Computed values

[r²SCAN with the gap of HSE06, with independent particles] BeNaSb (P6₃/mmc): highest principal refractive index n_max (1550 nm) = 3.11